Calculated properties

With GGA-PBE, we obtain for rock-salt LaSb a unit cell volume of 281.0 Å³, a number of atoms in the cell of 8 and a volume per atom of 35.12 Å³.
With r²SCAN, we obtain for tetragonal N1 Ti1 V1 (#129) a unit cell volume of 66.18 Å³ and a number of atoms in the cell of 6.
Calculations on tetragonal Bi1 Cl1 O2 Zn1 (#99) with r2SCAN+D4 yield a unit cell volume of 88.45 Å³ and a number of formula units Z of 1.
Calculations on orthorhombic Fe1 Li2 O4 V1 (#20) with r²SCAN yield a unit cell volume (32 atoms) of 276.2 Å³.
With mBEEF, we obtain for tetragonal Ag1 Pd2 Sc3 (#123) a unit cell volume of 111.8 Å³ and a number of formula units Z of 1.
Calculations on trigonal Cu2 P2 Th1 (#164) with HSE yield a unit cell volume (Z = 1) of 91.16 Å³ and a volume per atom of 18.23 Å³.
Calculations on tetragonal As2 B1 Tl1 (#122) with r²SCAN yield a unit cell volume (16 atoms) of 327.0 Å³ and a volume per atom of 20.44 Å³.
With rev-vdW-DF2, we obtain for Cu2SeBr2 (Pmmm) a unit cell volume (Z = 1) of 130.5 Å³ and a volume per atom of 26.10 Å³.
Calculations on monoclinic Bi1 Cu1 O6 Te1 (#13) with r²SCAN yield a unit cell volume (36 atoms) of 499.7 Å³.
Calculations on hexagonal C1 Mg1 Ti2 (#194) with r²SCAN yield a unit cell volume (Z = 2) of 123.7 Å³ and a volume per atom of 15.46 Å³.
Calculations on MnPd (Cmmm) with GGA-PBEsol (remark: not the ground state) yield a unit cell volume of 172.1 Å³ and a number of atoms in the cell of 12.
Calculations on cubic Pt2 Si1 (#225) with DFT-LDA yield a unit cell volume of 179.7 Å³, a number of formula units Z of 4 and a volume per atom of 14.97 Å³.
Calculations on orthorhombic BaV<sub>2</sub>O<sub>6</sub>·H<sub>2</sub>O (#19) with r2SCAN0 yield a unit cell volume (Z = 4) of 644.6 Å³ and a volume per atom of 13.43 Å³.
With r2SCAN+D4, we obtain for dehydroxylated pyrophyllite (Al<sub>2</sub>Si<sub>4</sub>O<sub>11</sub>) (#2) a unit cell volume (17 atoms) of 217.8 Å³.
With revPBE+D3(BJ), we obtain for monoclinic Cd5 Hg1 S3 Te3 (#6) a unit cell volume (12 atoms) of 352.1 Å³.
With HSE, we obtain for orthorhombic Al1 Mo1 W1 (#42) a unit cell volume of 553.4 Å³, a number of atoms in the cell of 36 and a volume per atom of 15.37 Å³.
With GGA-PBEsol, we obtain for cubic perovskite SnHfO<sub>3</sub> a unit cell volume of 69.17 Å³ and a number of atoms in the cell of 5.
With r²SCAN, we obtain for monoclinic Ge1 N4 Si2 (#11) a unit cell volume of 154.4 Å³, a number of atoms in the cell of 14 and a volume per atom of 11.03 Å³.
With r²SCAN, we obtain for monoclinic ordered Zr<sub>0.25</sub>Ti<sub>0.75</sub>V<sub>2</sub> (#8) a unit cell volume of 372.7 Å³ and a number of atoms in the cell of 24.
With PET-OMat-S (machine-learned potential), we obtain for TaWNi6 (P-6m2) a unit cell volume (Z = 1) of 96.56 Å³.
With PET-OMAD-S (machine-learned potential), we obtain for tetragonal Cd1 K1 Sb1 (#129) a unit cell volume (Z = 2) of 185.9 Å³.
Calculations on cubic Ga1 Ir1 V6 (#200) with SCAN yield a unit cell volume (Z = 1) of 105.6 Å³.
Calculations on cubic BaSnO<sub>3</sub> with PET-OMat-S (machine-learned potential) yield a unit cell volume (Z = 1) of 73.51 Å³.
Calculations on orthorhombic Ge1 Se2 Si3 Te2 Zr4 (#42) with GGA-PBEsol yield a unit cell volume of 941.8 Å³ and a number of atoms in the cell of 48.
With PBE0-1/3, we obtain for cubic Br6 Cs2 Ir1 K1 (#225) a unit cell volume of 1430 Å³ and a number of formula units Z of 4.
Calculations on orthorhombic Cu3 F12 Fe1 Na4 (#38) with PBE+U yield a unit cell volume of 538.4 Å³, a number of atoms in the cell of 40 and a volume per atom of 13.46 Å³.
With CHGNet 0.3.0 (machine-learned potential), we obtain for orthorhombic O4 Ta1 Ti1 (#65) a unit cell volume (Z = 2) of 137.8 Å³.
With r²SCAN, we obtain for Ga3Al3N2As4 (P3m1) a unit cell volume of 225.1 Å³ and a number of formula units Z of 1.
With r²SCAN, we obtain for monoclinic Fe2 Sb1 Te3 (#4) a unit cell volume (12 atoms) of 284.2 Å³.
Calculations on tetragonal Ga2 Ir3 Sn2 (#139) with r²SCAN yield a unit cell volume of 234.4 Å³ and a number of atoms in the cell of 14.
With LAK, we obtain for cubic CsSnCl3 (Pm-3m) a unit cell volume (5 atoms) of 177.3 Å³.
With GGA-PBEsol, we obtain for cubic S3 W1 (#221) a unit cell volume (4 atoms) of 100.2 Å³ and a volume per atom of 25.05 Å³.